orthorhombic LiAuPdO2 (Imm2, orthorhombic) / SevenNet-0 (machine-learned potential) / unit-cell volume (10 atoms): 124.7 Å³
rhombohedral In3Ga2P2Sb3 (R3m, rhombohedral) / DFT-HSE06 / unit-cell volume (hexagonal axes, 30 atoms): 866.9 Å³
orthorhombic CuGaSb2 (Pca21, orthorhombic) / r²SCAN+rVV10 / unit-cell volume: 373.9 Å³ / number of formula units Z: 4
AlIn5As6 (Cm) / PET-OMAD-S (machine-learned potential) / unit-cell volume (Z = 2): 654.6 Å³